Mg3ZrAg4 [P4/mmm] | r2SCAN | unit cell volume (Z = 1) 149.7 Å³ | volume per atom 18.72 Å³
AlScYN3 [C2/m, #12] | PET-OMAD-S (machine-learned potential) | volume of the conventional unit cell 277.1 Å³ | number of formula units Z 4
SnCdPb4Te6 [P-3m1, #164] | HSE06 | volume of the conventional unit cell 395.9 Å³ | number of formula units Z 1 | volume per atom 32.99 Å³
GaAlB4 [Fddd, #70] | SevenNet-l3i5 (machine-learned potential) | cell volume 867.6 Å³ | number of formula units Z 16 | volume per atom 9.037 Å³